compound; space group; case; functional; result
zinc-blende GaAs; F-43m; In on Ga's site next to Zn on Ga's site; DFT-r2SCAN; energy of the lowest-lying structure found with net charge -1 and pair distance 5.67 Å, referenced to the closest pair -0.01 eV
diamond cubic silicon; Fd-3m, no. 227; Bi–Al defect pair (Bi_{Si}–Al_{Si}); DFT-r2SCAN; "energy of the lowest-lying structure found with net charge 0 and pair distance 3.85 Å, referenced to the closest pair 0.34 eV; energy of the lowest-lying structure found with net charge 0 and pair distance 4.52 Å, referenced to the closest pair 0.34 eV; energy of the lowest-lying structure found with net charge 0 and pair distance 5.45 Å, referenced to the closest pair 0.41 eV"